Computed values

Task: estimate the r2SCAN+rVV10 result for orthorhombic Ba2Se3Te [Immm].
Answer: C44 16.8 GPa, C55 7.8 GPa and C66 10.3 GPa